DFT results

At the DFT (r2SCAN) level, Fe$_{2}$CoNiN (No. 123) shows a N quadrupolar coupling constant C$_{Q}$ (absolute value) of 0.048 MHz and a highest N NQR frequency of 0.036 MHz.
At the r2SCAN+rVV10 level, SrCaSn$_{2}$Cl$_{8}$ (No. 2) shows a Ca quadrupolar coupling constant C$_{Q}$ (absolute value) of 1.12 MHz, a highest Ca NQR frequency of 0.225 MHz, an electric field gradient (EFG) V$_{zz}$ at tin nuclei of -7.57 ×10²¹ V/m² and an EFG asymmetry parameter η at the Sn site of 0.33.
At the r2SCAN+U level, EuCrAmSnO$_{6}$ (No. 216) shows a Cr quadrupolar coupling constant C$_{Q}$ (absolute value) of 1.52 MHz, a highest Cr NQR frequency of 0.761 MHz, an electric field gradient (EFG) V$_{zz}$ at tin nuclei of -0.96 ×10²¹ V/m², an EFG asymmetry parameter η at the Sn site of 0.00, an electric field gradient (EFG) V$_{zz}$ at oxygen nuclei of 5.48 ×10²¹ V/m² and an EFG asymmetry parameter η at the O site of 0.21.
According to r2SCAN+U, Li2CaMnCl6 (R3) has a Mn quadrupolar coupling constant C$_{Q}$ (absolute value) of 1.49 MHz and a highest Mn NQR frequency of 0.448 MHz.
At the DFT (r2SCAN) level, LaTa2N4 (Cmcm) shows a Ta quadrupolar coupling constant C$_{Q}$ (absolute value) of 1668 MHz and a highest Ta NQR frequency of 357 MHz.
At the r2SCAN+U level, MnAsO$_{4}$ (manganese(III) arsenate) (No. 62) shows an As quadrupolar coupling constant C$_{Q}$ (absolute value) of 14.8 MHz and a highest As NQR frequency of 7.56 MHz.
At the DFT (r2SCAN) level, RbZn$_{3}$(CO$_{3}$)$_{4}$ (No. 155) shows a Zn quadrupolar coupling constant C$_{Q}$ (absolute value) of 7.46 MHz and a highest Zn NQR frequency of 2.18 MHz.
At the r2SCAN+rVV10 level, LiBaAs (No. 187) shows a Ba quadrupolar coupling constant C$_{Q}$ (absolute value) of 57.3 MHz, a highest Ba NQR frequency of 28.7 MHz, an electric field gradient (EFG) V$_{zz}$ at arsenic nuclei of 2.11 ×10²¹ V/m², an EFG asymmetry parameter η at the As site of 0.00, an As quadrupolar coupling constant C$_{Q}$ (absolute value) of 15.8 MHz and a highest As NQR frequency of 7.92 MHz.
At the r2SCAN+rVV10 level, TiGeTe$_{6}$ (No. 12) shows a Ge quadrupolar coupling constant C$_{Q}$ (absolute value) of 52.5 MHz and a highest Ge NQR frequency of 8.74 MHz.
According to DFT (r2SCAN), CaLaNi$_{6}$Pd$_{2}$B$_{2}$ (No. 191) has a B quadrupolar coupling constant C$_{Q}$ (absolute value) of 0.469 MHz and a highest B NQR frequency of 0.234 MHz.
At the DFT (r2SCAN) level, PdCu3Zn (C2/m) shows a Zn quadrupolar coupling constant C$_{Q}$ (absolute value) of 8.65 MHz and a highest Zn NQR frequency of 2.59 MHz.
At the DFT (r2SCAN) level, NaIO$_{2}$F$_{2}$ (No. 63) shows an I quadrupolar coupling constant C$_{Q}$ (absolute value) of 1182 MHz, a highest I NQR frequency of 322 MHz, an electric field gradient (EFG) V$_{zz}$ at oxygen nuclei of 14.9 ×10²¹ V/m², an EFG asymmetry parameter η at the O site of 0.04, an O quadrupolar coupling constant C$_{Q}$ (absolute value) of 9.23 MHz and a highest O NQR frequency of 2.77 MHz.